DFT results

Calculations on Pa2SnS6 (C2/c) with r2SCAN+rVV10 yield an E_hull of 89 meV/atom, a crystal binding energy relative to isolated atoms of 5.37 eV/atom, a ρ_calc of 5.06 g/cc and a spin-orbit-corrected formation energy per atom of -1.421 eV/atom.
With r2SCAN+U, we obtain for YMnO4 (I41/amd, No. 141) a TN of 15 K, a TMF of 23 K, a Curie–Weiss temperature of -27 K, a magnon bandwidth of 6.6 meV, a speed of the fastest magnons of 2.5 km s⁻¹ and a min. magnon speed of 1.4 km s⁻¹.
With r2SCAN, we obtain for LuSn2 (Cmcm) a lutetium phonon band centre of 91 cm^-1 and a tin phonon band centre of 105 cm^-1.
With r2SCAN+rVV10, we obtain for Cs2ZnSiSe4 (Fddd, No. 70) a volume of 33 Å3/atom.
Calculations on a vacancy on the oxygen sublattice (V(O)) in Ba4B2ON4 (Cmce, No. 64) with r2SCAN with HSE06 band edges (remark: further charges may be stable) yield an emission bandwidth at room temperature for electron capture by a center of charge +2 of 0.46 eV.
Calculations on Sr2NiRhO6 (Fm-3m, No. 225) with r2SCAN+U yield an E(VB) − E(VB−1) in the spin channel of the valence-band maximum of 0.00 eV.
Calculations on Ag2ZnSiS2Te2 (C2, No. 5) with PBEsol yield an electron effective mass m* of 0.12 mₑ.
Calculations on Th3P4-type Th3Sb4 with r2SCAN yield a formation enthalpy of -1.1 eV/atom.
With r2SCAN, we obtain for Mg2Ir5AlB2 (P4/mbm) a real part of the dielectric function at 633 nm of 3.3 and an imaginary permittivity ε″ at 633 nm of 14.
With HSEsol, we obtain for ZrTi3Si3Ge (Pm, No. 6) (+3.6% shear strain between [100] and [010]) a density of states within about 0.2 eV of the Fermi energy of 0.254 states/eV per atom.
Calculations on ZrCuGaAl (Pmmm, No. 47) with r2SCAN yield an unscreened Drude plasma frequency ħω_p of 4.95 eV, a minimum unscreened plasma energy over polarizations of 4.58 eV, an energy of the lowest-lying plasmon of 15.92 eV, a solar energy absorption of an opaque layer of 47 %, a luminous transmittance T_lum for a 10 nm thin film of 27 % and a hyperbolic spectral bandwidth Δ(ħω) of 0.00 eV.
Calculations on a-Hf24.3Zr13.1O38.2N24.4 with r2SCAN (remark: a learned potential made the glass) yield a static k value of 24.948.
With r2SCAN, we obtain for MgCrTiS4 (Imma, No. 74) a Fermi-level density of states of 0.18 per eV per atom.
Calculations on SrYZn4 (P6/mmm, No. 191) with r2SCAN yield an average Sr Bader charge of 1.38 e, an average Y Bader charge of 1.57 e and an average Zn Bader charge of -0.74 e.
With r2SCAN, we obtain for CaYNi2In4 (Amm2, No. 38) a rigidity modulus of 40.0 GPa, a Young's modulus of elasticity of 102 GPa, a Poisson's ratio (μ) of 0.28, a ρ_calc of 7.00 g/cc, a bulk modulus of 75.8 GPa and a universal elastic anisotropy (AU) of 0.63.
Calculations on CeAg2Br8 (C2/m, No. 12) with r2SCAN + spin-orbit coupling yield a valence-band spin-splitting energy of 0.00 meV, a coefficient α of the SOC-induced valence-band spin splitting of 0.00 eV Å, a conduction-band spin splitting Δc of 0.00 meV and a k-linear conduction-band spin-splitting coefficient of 0.00 eV Å.
With r2SCAN, we obtain for ScPt2Zn3 (P6/mmm) an interband ε2 at 0.5 eV of 41, an interband ε2 at 0.75 eV of 19, an interband ε2 at 1 eV of 18, an interband ε2 at 1.25 eV of 20, an interband ε2 at 1.5 eV of 13 and an interband ε2 at 2 eV of 6.9.
With r2SCAN, we obtain for NaBa2AgBr6 (R3) (at 1 GPa) a wavenumber of the lowest-lying optical phonon at the Brillouin zone centre (negative if imaginary) of 43.99 cm^-1, a mean high-frequency relative permittivity of 3.278, a static refractive index n(0) averaged over directions of 1.810 and a birefringence Δn (ne − no) of -0.034.
With r2SCAN, we obtain for MgAu12Al6 (R-3, No. 148) an Au 5d partial density of states at the Fermi level per eV per Au atom of 0.074 and an Al 3p partial density of states at the Fermi level per eV per Al atom of 0.34.
With r2SCAN, we obtain for Rh6Zn5In (Immm) a ħω_p of 6.15 eV, a vF,rms of 7.01 ×10⁵ m/s, a ρ·λ of 9.50 ×10⁻¹⁶ Ω m², a minimum plasma energy ħω_p of 6.00 eV, a maximum plasma frequency of 6.36 eV and a ρλ along the most favorable axis of 9.00 ×10⁻¹⁶ Ω m².
With r2SCAN, we obtain for YBiCu2O2Se2 (P4mm, No. 99) (remark: signs depend on the cell's orientation) a piezoelectric stress coefficient e15 of -0.81 C m⁻², a piezoelectric stress coefficient e31 of 0.23 C m⁻² and a piezoelectric stress coefficient e33 of -0.14 C m⁻².
Calculations on Zn6Ga12Al (R-3) with r2SCAN yield an average Zn Bader charge of 0.04 e, an average Ga Bader charge of -0.11 e and an average Al Bader charge of 1.11 e.
With r2SCAN, we obtain for HfTi5 (P-62m) a N(EF) with SOC of 0.89 per eV per atom and an atomisation energy per atom including spin-orbit effects of 4.85 eV/atom.
With GW (G₀W₀@PBE), we obtain for C8H26Al2N4 (P-1) (at 1.5 GPa) a calculated minimum direct band gap of 6.193 eV.